HSE06, on the structure from r²SCAN+rVV10 predicts that chalcopyrite MgSnAs2 [No. 122] has an electronic permittivity in HSE06 of 9.23.